Formula  Symmetry  System  Method  Remark  Energy of formation [eV]
SnBr2  P63/m  neutral Br interstitial, 36-atom cell, Sn-rich  HSE  doubtful: it includes the strain energy of another functional's geometry  2.73
ordered PbZr0.25Ti0.75O3  #107  neutral Zr vacancy, Zr-rich  r²SCAN  -  13.51
In4Rh2Sc5  #55  neutral Rh vacancy, Rh-rich  r²SCAN  -  2.07
ordered La4As2.5P0.5  #82  neutral As vacancy (site 2 of 2), 28-atom cell, from the pure elements  PET-OMAD-S (machine-learned potential)  -  2.89